First-principles data

When a neutral Pb-on-Al antisite in AlPb2VO6 in Amm2 (40-atom cell, from the pure elements) is calculated with LDA, the E$_{f}$ is 7.61 eV.